DFT results

crystal; space group; method; absorption cross section per particle volume (C_abs/V) for a small sphere immersed in water, 400 to 700 nm [μm²/μm³]; absorption cross section per particle volume (C_abs/V) for a small sphere immersed in water, 700 to 1350 nm [μm²/μm³]
Ti7Al6; R-3m; DFT-r2SCAN; 17; 4.0
B2 RhY; -; DFT-r2SCAN; 24; 6.0
TeSe2; Cmmm; r²SCAN+rVV10; 17; 2.1
Mn4MoTa5; P4/mmm; DFT-r2SCAN; 7.7; 3.1